rhombohedral Ba₂V₃PF₂₄ [R3̄, no. 148] / HSE06 / unit-cell volume (hexagonal axes) 3228 Å³ / number of atoms in the cell 90 / volume per atom 35.87 Å³
cubic Ir₂KO₆ [Fd3̄m, no. 227] / PBE / unit cell volume 1041 Å³ / number of formula units Z 8
tetragonal lanthanum bismuthide [P4/mmm, no. 123] / HSE06 / conventional cell volume 64.15 Å³ / number of formula units Z 1
orthorhombic Pb₄Te₃Se [Pmmm, no. 47] / PBEsol / volume of the unit cell 257.7 Å³ / number of formula units Z 1
orthorhombic iron dinitride [Pnnm, no. 58] / PBEsol / unit cell volume 44.11 Å³ / number of formula units Z 2
orthorhombic MoTi₂Ge₂Si₄ [C222, no. 21] / PET-OMat-S (machine-learned potential) / unit cell volume (18 atoms) 261.9 Å³ / volume per atom 14.55 Å³
LiTi3N4 [C2/m] / r2SCAN / unit cell volume 148.6 Å³ / number of atoms in the cell 16
monoclinic In₃AuCa₆ [P2₁/m, no. 11] / r2SCAN / volume of the unit cell 583.2 Å³ / number of formula units Z 2